Calculated properties

With DFT-PBEsol, we obtain for orthorhombic W₂PtAg (Amm2, No. 38) a volume of the conventional unit cell of 248.4 Å³ and a number of formula units Z of 4.